Computed values

| formula | symmetry | functional | remark | result |
|---|---|---|---|---|
| HfWO₄ | Cmmm | SevenNet-l3i5 (machine-learned potential) | doubtful: it relaxed to a cell whose proportions differ from the given one's by over 8% | unit cell volume 150.6 Å³; number of formula units Z 2 |
| Sm₆BeI₁₂ | R3̄ | r²SCAN | - | unit cell volume (hexagonal axes) 2344 Å³; number of formula units Z 3 |
| Zr₂AgNiCu₂In₂ | P4̄m2 | PET-OMat-S (machine-learned potential) | - | unit cell volume (8 atoms) 137.3 Å³; volume per atom 17.16 Å³ |
| InTe | Fm-3m | CHGNet 0.3.0 (machine-learned potential) | - | unit cell volume 249.1 Å³; number of formula units Z 4 |
| Mg3ZnSe2Te2 | R3m | PET-OMat-S (machine-learned potential) | - | unit cell volume (hexagonal axes, 24 atoms) 706.8 Å³; volume per atom 29.45 Å³ |
| Nb₅Ag | Cmmm | HSEsol | - | unit cell volume 207.5 Å³; number of atoms in the cell 12 |
| CsKTl₂Se₄ | I4 | HSE | - | unit cell volume 1579 Å³; number of atoms in the cell 48 |
| Al(OH)2At·2H2O | C2/c | r2SCAN+rVV10 | - | unit cell volume 584.2 Å³; number of formula units Z 4; volume per atom 12.17 Å³ |
| YbCl₂ | Pnnm | r2SCAN+D4 | - | unit cell volume (6 atoms) 157.2 Å³; volume per atom 26.21 Å³ |
| CaPtPdGe₂ | I4̄m2 | HSE | - | unit cell volume (Z = 2) 189.0 Å³; volume per atom 18.90 Å³ |
| SrCaHf2O6 | I-42m | r²SCAN | - | unit cell volume (20 atoms) 263.9 Å³; volume per atom 13.19 Å³ |
| Al7Sn3 | C2/m | HSEsol | - | unit cell volume 389.2 Å³; number of atoms in the cell 20 |